Simulation summary

V2W2Mo3 (C2/m, #12) was studied in DFT-r2SCAN, where its formation energy equals -0.09 eV atom⁻¹.

Within r²SCAN+rVV10, CsAsCl4 (P2_1, #4) is found to have a formation energy of -1.39 eV atom⁻¹.

ZnZr4S8 (R-3m) was studied in DFT-r2SCAN, where its formation energy equals -1.61 eV atom⁻¹.

Rb2PaO4 (I4/mmm, #139) was studied in DFT-r2SCAN, where its formation energy equals -2.66 eV atom⁻¹.

Within AM05, BaWSe3 (Pm-3m, #221) is found to have a formation energy of -0.73 eV atom⁻¹.

ZnGa2SnN4 (Pm, #6) was studied in DFT-HSE06, where its formation energy equals -0.21 eV atom⁻¹.

Within r²SCAN+rVV10, Zn3Bi (Cmcm) is found to have a formation energy of 0.21 eV atom⁻¹.

FeCu7 (Fm-3m, #225) was studied in DFT (LDA) (remark: not the ground state; doubtful: it includes the strain energy of another functional's geometry), where its formation energy equals 0.14 eV atom⁻¹.

Na2AuH5 (I4mm, #107) was studied in PBEsol+SOC (remark: doubtful: it includes the strain energy of another functional's geometry), where its formation energy equals -0.15 eV atom⁻¹.

Within DFT-HSE06, CaBe2Te3 (Imm2, #44) is found to have a formation energy of -0.76 eV atom⁻¹.

CaLaZn (I4mm) was studied in rMS-RPBEl, where its formation energy equals -0.15 eV atom⁻¹.

Within DFT-r2SCAN, YCuSi (P63/mmc) is found to have a formation energy of -0.74 eV atom⁻¹.

Within r²SCAN+rVV10, Na2TlYCl6 (R-3, #148) is found to have a formation energy of -2.15 eV atom⁻¹.

Within r²SCAN+rVV10, NbSeI (R3m, #160) is found to have a formation energy of -0.91 eV atom⁻¹.

L12 Pt3Ag (Pm-3m, #221) was studied in PET-OMat-S (machine-learned potential), where its formation energy equals 0.02 eV atom⁻¹.

Within DFT-r2SCAN, YNiSn2 (Cmcm, #63) is found to have a formation energy of -0.54 eV atom⁻¹.

TiVW (P-1) was studied in DFT-r2SCAN, where its formation energy equals 0.02 eV atom⁻¹.

Within r²SCAN+rVV10, potassium dimolybdate (P-1, #2) is found to have a formation energy of -2.27 eV atom⁻¹.

Within LAK, Sm2O3 (C2/m) is found to have a formation energy of -3.69 eV atom⁻¹. Experimentally, it has a formation enthalpy of -1815.4 kJ/mol (B-type monoclinic).

Within r²SCAN+rVV10, Tb4FeCr3O12 (P2/m) is found to have a formation energy of -3.12 eV atom⁻¹.

Within DFT-r2SCAN, Pr5Fe2B6 (R-3m) is found to have a formation energy of -0.32 eV atom⁻¹.

Ti3GaO (Cmcm, #63) was studied in DFT-r2SCAN, where its formation energy equals -1.46 eV atom⁻¹.

Within DFT-r2SCAN, a configurationally random alloy of Mn0.75Co0.25B (Pnma, #62) is found to have a formation energy of -0.39 eV atom⁻¹.

Within DFT-r2SCAN, Zn3Al2S6 (Cm, #8) is found to have a formation energy of -1.10 eV atom⁻¹.

Y6CoSb2 (P-62m, #189) was studied in r²SCAN+rVV10, where its formation energy equals -0.68 eV atom⁻¹.

CrPt4CoP (P4/mmm) was studied in DFT-r2SCAN (remark: doubtful), where its formation energy equals -0.34 eV atom⁻¹.

Mo2CrRhN (P4/mmm, #123) was studied in DFT-HSE06 (remark: doubtful: it includes the strain energy of another functional's geometry), where its formation energy equals -0.16 eV atom⁻¹.

RhAgCu2 (Pmm2, #25) was studied in DFT-HSE06, where its formation energy equals 0.17 eV atom⁻¹.

Within DFT-PBEsol, Sr2SiGeS6 (Fm-3m, #225) is found to have a formation energy of -0.93 eV atom⁻¹.

Within DFT-r2SCAN, Ba5Al2Ge7 (C2/m) is found to have a formation energy of -0.63 eV atom⁻¹.

Sc2CuAg (Fm-3m, #225) was studied in DFT-r2SCAN, where its formation energy equals -0.24 eV atom⁻¹.

Within r²SCAN+U+rVV10, CuPdBr4 (C2/m, #12) is found to have a formation energy of -0.40 eV atom⁻¹.